DFT results

Pb2ZrRuO6 (Pmm2, #25) by GGA-PBE (remark: another spin order may be lower) -> net magnetic moment 1.95 μB per formula unit
CaRh (Pm-3m) by r²SCAN -> total magnetic moment 0.00 μB/formula unit
NiAg (P-6m2, #187) by r²SCAN (remark: doubtful; another spin order may be lower) -> magnetic moment 0.53 μB/formula unit
Cd4TeS3 (R3m, #160) by HSE06+D3 -> net magnetic moment 0.00 μB per formula unit
K2Zn3S4 (Ibam, #72) by r²SCAN -> total spin moment per formula unit 0.00 μB
Pd2AgBi (Fm-3m, #225) by r²SCAN+rVV10 -> magnetic moment per formula unit 0.00 μB
LiCrBr4 (I-4, #82) by AM05+SOC -> net magnetic moment 0.00 μB/formula unit
CuSe2Br (P2_1/c, #14) by HSE06+D3 -> magnetic moment 0.00 μB per formula unit
Li6FePb2 (P-62m, #189) by GGA-PBEsol (remark: another spin order may be lower) -> net magnetic moment per formula unit 2.43 μB
SrFe(PO4)F2 (P2_1/c, #14) by r²SCAN+U -> total spin moment 0.00 μB/formula unit
BaAl4SnTe8 (C2, #5) by PBE0 -> net moment per formula unit 0.00 μB
Co5H (I4/m) by r²SCAN -> magnetic moment per formula unit 9.04 μB
TiGaAl2Sb4 (P-4m2, #115) by r²SCAN (remark: another spin order may be lower) -> total magnetic moment 1.00 μB/formula unit
CoGa2S4 (P-3m1, #164) by rVV10 (remark: other calculations of this phase find no net moment) -> net moment 1.00 μB/formula unit
AgNbO3 (R3c) by GGA-PBEsol -> magnetic moment per formula unit 0.00 μB
CdAl2GeP4 (I-42m, #121) by r²SCAN -> total magnetic moment 0.00 μB/formula unit